La2VO5 [I4mm, no. 107]; DFT (r2SCAN); unit cell volume: 228.8 Å³; number of atoms in the cell: 16
Ti5Au2Si2 [Cmce]; DFT (r2SCAN); unit cell volume: 591.5 Å³; number of formula units Z: 4
rutile SnO2; PBE+D3(BJ); unit cell volume (Z = 2): 73.97 Å³; volume per atom: 12.33 Å³
MnNiSn [P63/mmc, no. 194]; DFT (r2SCAN); unit cell volume (6 atoms): 91.65 Å³
CsFeSnF6 [F-43m]; r2SCAN+U; unit cell volume: 663.8 Å³; number of atoms in the cell: 36; volume per atom: 18.44 Å³
Co6ZnCd2Si3 [Cmmm, no. 65]; DFT (r2SCAN); unit cell volume (Z = 2): 284.9 Å³
Sc2TiSnO6 [P-31c]; r2SCAN+rVV10; unit cell volume (40 atoms): 647.6 Å³
BaPtC3 [P6/mmm]; DFT (r2SCAN); unit cell volume (10 atoms): 163.1 Å³
SrCaNi [P21/m, no. 11]; r2SCAN+rVV10; unit cell volume: 191.9 Å³; number of atoms in the cell: 6
Li4Sc3Zr7Ir8Cu3Sn6Sb4 [Cm, no. 8]; DFT (r2SCAN); unit cell volume: 1296 Å³; number of atoms in the cell: 70
CaAg2Sn [P4/mmm, no. 123]; DFT (LDA); unit cell volume (Z = 1): 82.09 Å³; volume per atom: 20.52 Å³
Rb2TeO3 [P321, no. 150]; MACE-MPA-0 (machine-learned potential); unit cell volume (12 atoms): 293.7 Å³
PrCu3Fe4O12 [Im-3, no. 204]; r2SCAN+U; unit cell volume: 407.6 Å³; number of formula units Z: 2
MnCrF5 [C2/c, no. 15]; MACE-MPA-0 (machine-learned potential); unit cell volume (28 atoms): 380.9 Å³
AgBiTeSe [Pnma, no. 62]; r2SCAN+rVV10; unit cell volume (Z = 4): 483.8 Å³
Pd3Al5 [Pmmm, no. 47]; DFT (r2SCAN); unit cell volume (Z = 1): 116.6 Å³; volume per atom: 14.58 Å³
Ba2FeWO6 [I4/mmm, no. 139]; r2SCAN+U; unit cell volume: 549.2 Å³; number of atoms in the cell: 40
Ga3AlNAs3 [Pmm2, no. 25]; GFN1-xTB (tight binding); unit cell volume: 160.2 Å³; number of formula units Z: 1; volume per atom: 20.02 Å³
Sc3Au2Ga4 [C2/m, no. 12]; hybrid DFT (HSE06); unit cell volume (18 atoms): 329.2 Å³
Ti4Co25 [I-43m, no. 217]; DFT (r2SCAN); unit cell volume: 661.8 Å³; number of formula units Z: 2; volume per atom: 11.41 Å³
NaYS2 [R-3m, no. 166]; DFT (LDA); unit cell volume (hexagonal axes, Z = 3): 254.5 Å³
C14H20CuN10O8 [P-1, no. 2]; r2SCAN+rVV10; unit cell volume: 483.4 Å³; number of formula units Z: 1; volume per atom: 9.120 Å³
WZrC2 [R-3m, no. 166]; vdW-DF3-opt1; unit cell volume (hexagonal axes): 136.8 Å³; number of atoms in the cell: 12
β-Sn [I41/amd]; hybrid DFT (HSE06); unit cell volume: 109.3 Å³; number of atoms in the cell: 4